Computed values

Q: What does r2SCAN with HSE06 band edges give for a substitutional fluorine impurity at the oxygen site in PZT 20/80 (space group Cmm2, No. 35) (site 2b at 0 0.5 0.89, in the growth that favours it most) (remark: further charges may be stable)?
A: The energy of defect formation with the Fermi level at the gap centre is -0.05 eV.

Task: estimate the r2SCAN+rVV10 with HSE06 band edges result for an arsenic interstitial in chalcopyrite cadmium tin arsenide (in the growth that favours it most).
Answer: energy of defect formation with the Fermi level at the gap centre 2.03 eV

Task: estimate the r2SCAN with HSE06 band edges result for a substitutional aluminum impurity at the germanium site in K3Ge(OH)S3·H2O (space group P-1, No. 2) (in equilibrium with the phases into which the crystal would decompose) (remark: further charges may be stable).
Answer: energy of defect formation with the Fermi level at the gap centre 2.23 eV

Q: What does r2SCAN+rVV10 with HSE06 band edges give for a substitutional nitrogen impurity at the sulfur site in thallium bismuth sulfide (space group R-3m, No. 166) (in the growth that favours it most)?
A: The energy of defect formation with the Fermi level at the gap centre is 2.75 eV.

Q: What does r2SCAN with HSE06 band edges give for a vacant lithium site in LiZn(CO3)(OH) (space group Pmn21, No. 31) (in the growth that favours it most) (remark: further charges may be stable)?
A: The energy of defect formation with the Fermi level at the gap centre is 0.60 eV.

Q: What does r2SCAN+rVV10 with HSE06 band edges give for a substitutional nitrogen impurity at the selenium site in Zn3CdSe4 (space group Amm2, No. 38) (site 2b at 0.5 0 0.86, in the growth that favours it most) (remark: further charges may be stable)?
A: The energy of defect formation with the Fermi level at the gap centre is 1.87 eV.

Q: What does r2SCAN+rVV10 with HSE06 band edges give for a vacant selenium site in TeSe (space group P1, No. 1) (site 1a at 0.5 0.23 0.68, in the growth that favours it most) (remark: further charges may be stable)?
A: The energy of defect formation with the Fermi level at the gap centre is 1.02 eV.

Task: estimate the r2SCAN with HSE06 band edges result for a substitutional silicon impurity at the gallium site in AlGaF6 (space group R-3, No. 148) (in the growth that favours it most) (remark: further charges may be stable).
Answer: energy of defect formation with the Fermi level at the gap centre -0.73 eV

Task: estimate the r2SCAN with HSE06 band edges result for a substitutional fluorine impurity at the oxygen site in orthorhombic-I hafnium oxide (site 8c at 0.13 0.71 0.37, in the growth that favours it most).
Answer: energy of defect formation with the Fermi level at the gap centre -1.52 eV

Q: What does r2SCAN with HSE06 band edges give for a magnesium-on-barium antisite defect in barium magnesium disilicate (space group C2/c, No. 15) (in the growth that favours it most)?
A: The energy of defect formation with the Fermi level at the gap centre is 1.89 eV.

Task: estimate the r2SCAN with HSE06 band edges result for a substitutional magnesium impurity at the lithium site in Li6HoB3O9 (space group P21/c, No. 14) (site 4e at 0.22 0.21 0.87, in the growth that favours it most).
Answer: energy of defect formation with the Fermi level at the gap centre -0.14 eV

Q: What does r2SCAN+rVV10 with HSE06 band edges give for a substitutional aluminum impurity at the magnesium site in SnGa2MgAs4 (space group I-42m, No. 121) (in the growth that favours it most)?
A: The energy of defect formation with the Fermi level at the gap centre is -0.05 eV.

Q: What does r2SCAN with HSE06 band edges give for interstitial H in HgCdO2 (space group R-3m) (in equilibrium with the phases into which the crystal would decompose)?
A: The energy of defect formation with the Fermi level at the gap centre is 0.43 eV.

Q: What does r2SCAN+rVV10 with HSE06 band edges give for a substitutional magnesium impurity at the praseodymium site in PrCsS2 (space group R-3m, No. 166) (in the growth that favours it most) (remark: further charges may be stable)?
A: The energy of defect formation with the Fermi level at the gap centre is 1.10 eV.

Q: What does r2SCAN with HSE06 band edges give for B on Ga's site in zinc-blende GaAs (space group F-43m) (in the growth that favours it most)?
A: The energy of defect formation with the Fermi level at the gap centre is 1.05 eV.

Task: estimate the r2SCAN with HSE06 band edges result for a substitutional aluminum impurity at the germanium site in Cu2BaGeS4 (space group P3121, No. 152) (in the growth that favours it most).
Answer: energy of defect formation with the Fermi level at the gap centre -0.20 eV

Task: estimate the r2SCAN with HSE06 band edges result for a sulfur interstitial in beta-copper(I) thiocyanate (space group P63mc, No. 186) (in equilibrium with the phases into which the crystal would decompose).
Answer: energy of defect formation with the Fermi level at the gap centre 1.42 eV

Task: estimate the r2SCAN with HSE06 band edges result for P on Si's site in ZrSiO4 (space group I41/amd) (in the growth that favours it most).
Answer: energy of defect formation with the Fermi level at the gap centre -0.80 eV

Q: What does r2SCAN with HSE06 band edges give for a substitutional nickel impurity at the magnesium site in BaMg3C4O12 (space group R32, No. 155) (in the growth that favours it most) (remark: further charges may be stable)?
A: The energy of defect formation with the Fermi level at the gap centre is 0.28 eV.

Q: What does r2SCAN with HSE06 band edges give for a strontium interstitial in In2Sr2O5 (space group C2/m, No. 12) (in the growth that favours it most) (remark: further charges may be stable)?
A: The energy of defect formation with the Fermi level at the gap centre is 1.68 eV.

Task: estimate the r2SCAN with HSE06 band edges result for a substitutional nitrogen impurity at the sulfur site in AlCu2BS4 (space group I-4, No. 82) (in the growth that favours it most).
Answer: energy of defect formation with the Fermi level at the gap centre 2.33 eV

Q: What does r2SCAN+rVV10 with HSE06 band edges give for a substitutional antimony impurity at the tin site in tin telluride (space group Pnma, No. 62) (in the growth that favours it most)?
A: The energy of defect formation with the Fermi level at the gap centre is 0.35 eV.

Task: estimate the r2SCAN with HSE06 band edges result for a vacant copper site in MgCu2SiSe3S (space group Cm, No. 8) (in the growth that favours it most).
Answer: energy of defect formation with the Fermi level at the gap centre 0.06 eV

Q: What does r2SCAN with HSE06 band edges give for Se vacancy in Cu2MgSiSe2S2 (space group Fmm2) (in the growth that favours it most)?
A: The energy of defect formation with the Fermi level at the gap centre is 2.25 eV.

Q: What does r2SCAN+rVV10 with HSE06 band edges give for Te vacancy in MgCdTeSe (space group R3m) (in the growth that favours it most)?
A: The energy of defect formation with the Fermi level at the gap centre is 1.17 eV.

Task: estimate the r2SCAN with HSE06 band edges result for a substitutional silicon impurity at the arsenic site in AgSnO5As (space group C2/c, No. 15) (in equilibrium with the phases into which the crystal would decompose) (remark: further charges may be stable).
Answer: energy of defect formation with the Fermi level at the gap centre 1.14 eV

Task: estimate the r2SCAN+rVV10 with HSE06 band edges result for a vacant hydrogen site in C14H10N6S4Zn (space group P21212, No. 18) (site 4c at 0.22 0.22 0.93, in equilibrium with the phases into which the crystal would decompose).
Answer: energy of defect formation with the Fermi level at the gap centre 1.47 eV

Task: estimate the r2SCAN with HSE06 band edges result for a substitutional aluminum impurity at the beryllium site in wurtzite-derived beryllium silicon nitride (in the growth that favours it most) (remark: further charges may be stable).
Answer: energy of defect formation with the Fermi level at the gap centre 0.37 eV

Q: What does r2SCAN with HSE06 band edges give for O on N's site in Sr5Ge2N6 (space group C2/c) (site 8f at 0.06 0.46 0.37, in equilibrium with the phases into which the crystal would decompose)?
A: The energy of defect formation with the Fermi level at the gap centre is 0.60 eV.

Task: estimate the r2SCAN with HSE06 band edges result for a substitutional germanium impurity at the boron site in yttrium borohydride (space group Fm-3c, No. 226) (in equilibrium with the phases into which the crystal would decompose).
Answer: energy of defect formation with the Fermi level at the gap centre 1.85 eV

Q: What does r2SCAN with HSE06 band edges give for a substitutional chlorine impurity at the oxygen site in BiMg2O6P (space group Pnma, No. 62) (site 8d at 0.0 0.5 0.83, in the growth that favours it most)?
A: The energy of defect formation with the Fermi level at the gap centre is 2.43 eV.

Task: estimate the r2SCAN with HSE06 band edges result for a vacant zirconium site in orthorhombic calcium zirconate (in the growth that favours it most).
Answer: energy of defect formation with the Fermi level at the gap centre 2.67 eV